{"formula": "AlIr₂Mn₂", "sg": "P4/mmm", "xc": "r2SCAN", "remark": "the magnetic order is undecided", "net magnetization [μB per atom]": 0.05}
{"formula": "MoHg₂O₂F₄", "sg": "C2", "xc": "r2SCAN+rVV10", "binding energy Eb between chains [meV/Å]": 224, "dispersion-uncorrected chain binding energy Eb [meV/Å]": 147}
{"formula": "AlNbC", "sg": "P4/nmm", "xc": "revPBE", "atomic volume [A^3/atom]": 13.4}
{"formula": "Al₃Cu₂", "sg": "R3̄m", "xc": "LAK", "electronic density of states near the Fermi level (within about 0.4 eV) [states/eV per atom]": 0.288}
{"formula": "rock-salt calcium sulphide", "sg": "Fm3̄m", "xc": "GW (G0W0 from PBE)", "calculated VBM–CBM gap [eV]": 4.10, "experimental value": "band gap 4.41 eV"}
{"formula": "Cu₂TaCs₅P₄", "sg": "P2₁/c", "xc": "r2SCAN", "ΔHf [eV/atom]": -0.50}
{"formula": "TiMo2Al", "sg": "Fm-3m", "xc": "r2SCAN", "volumetric mass density [g/cm^3]": 7.19, "atomisation energy per atom [eV/atom]": 4.86, "DOS at EF [per eV per atom]": 1.43}
{"formula": "SbTe₄SI₃", "sg": "P2₁/m", "xc": "r2SCAN+D4", "atomic volume [A^3/atom]": 36.3}
{"formula": "Pb₆MgK₂", "sg": "P3̄m1", "xc": "linear response in PBEsol", "electron-phonon coupling constant λ": 0.75}
{"formula": "wurtzite zinc(II) oxide", "sg": "P6₃mc", "case": "+1% uniaxial strain along [0001]", "xc": "PBEsol+D3", "E_strained − E_unstrained [meV/atom]": 0.520, "uniaxial stress (+ tensile, − compressive) [GPa]": 1.353}
{"formula": "CaNiGaGe", "sg": "Cmcm", "xc": "r2SCAN", "volumetric mass density [g/cm^3]": 5.44, "energy above the lowest-energy combination of other phases [meV/atom]": 33, "atomisation energy per atom [eV/atom]": 3.92, "DOS at EF [per eV per atom]": 0.45}
{"formula": "Sc2NH", "sg": "P3m1", "xc": "r2SCAN", "volumetric mass density [g/cm^3]": 3.59, "atomisation energy per atom [eV/atom]": 5.12, "DOS at EF [per eV per atom]": 0.422}